HSE06 hybrid DFT gives K₂BaCd₂O₄ (C2/m) a unit cell volume (Z = 2) of 361.5 Å³.

HSE06 hybrid DFT gives barium antimonate (P3̄1m) a unit cell volume of 142.1 Å³ and a number of formula units Z of 1.

DFT (PBEsol) predicts that Ti₃CrC₄ (R3̄m) has a unit cell volume (hexagonal axes) of 225.8 Å³ and a number of atoms in the cell of 24.

r2SCAN+rVV10 predicts that K₂PtF₄ (C2/m) has a unit cell volume of 233.9 Å³ and a number of formula units Z of 2.

SevenNet-l3i5 (machine-learned potential) predicts that Pb4SnS3Se2 (Imm2) has a unit cell volume of 556.8 Å³ and a number of formula units Z of 2.

r2SCAN meta-GGA predicts that B32 LiIn has a unit cell volume (Z = 8) of 318.1 Å³.

r2SCAN+rVV10 gives MgAl₂As₂Se (Imm2) a unit cell volume of 285.8 Å³ and a number of formula units Z of 2.

r2SCAN+rVV10 predicts that Ba₄SrBr₁₀ (I4/m) has a unit cell volume of 1099 Å³ and a number of formula units Z of 2.

r2SCAN meta-GGA predicts that Ta₅Cr₄Al (P4/mmm) has a unit cell volume of 151.4 Å³ and a number of atoms in the cell of 10.

r2SCAN+D3(BJ)-ATM predicts that HfTiO4 (I41md) has a unit cell volume of 274.2 Å³, a number of atoms in the cell of 24 and a volume per atom of 11.42 Å³.

r2SCAN meta-GGA gives LaAuGa (Pnma) a unit cell volume (Z = 4) of 279.7 Å³.

r2SCAN+rVV10 gives MnI₂Br₅ (I4) a unit cell volume of 532.0 Å³ and a number of atoms in the cell of 16.

MACE-MPA-0 (machine-learned potential) predicts that HfSn3O8 (P-4m2) has a unit cell volume of 139.2 Å³ and a number of formula units Z of 1.

r2SCAN+U+rVV10 gives KSrTiBr₆ (Cc) a unit cell volume of 1106 Å³ and a number of atoms in the cell of 36.

r2SCAN meta-GGA predicts that Sc₃CuGaAl₂Ge₂ (Amm2) has a unit cell volume (Z = 2) of 308.7 Å³.

r2SCAN+rVV10 gives tin tungstate (P2₁/c) a unit cell volume (Z = 4) of 376.3 Å³.

DFT (PBEsol) gives SrN₆ (P2₁/m) a unit cell volume of 196.2 Å³ and a number of formula units Z of 2.

r2SCAN+rVV10 gives C17H13NO3 (P-1) a unit cell volume of 616.1 Å³, a number of formula units Z of 2 and a volume per atom of 9.060 Å³.

DFT (PBEsol) predicts that AlNbO4 (P21/c) has a unit cell volume (Z = 2) of 124.2 Å³.

r2SCAN+rVV10 gives AgAlSeS (I2₁2₁2₁) a unit cell volume (16 atoms) of 360.2 Å³.

r2SCAN meta-GGA predicts that BaMnCuAs₂ (P4₂/mmc) has a unit cell volume of 221.9 Å³ and a number of formula units Z of 2.

r2SCAN meta-GGA gives Sc₃ZrN₄ (R3̄m) a unit cell volume (hexagonal axes, Z = 3) of 277.0 Å³ and a volume per atom of 11.54 Å³.

r2SCAN meta-GGA gives CdIn₄P₄Se (R3m) a unit cell volume (hexagonal axes) of 789.5 Å³ and a number of atoms in the cell of 30.

GFN1-xTB (tight binding) predicts that silver (Im3̄m) has a unit cell volume of 38.08 Å³ and a number of atoms in the cell of 2.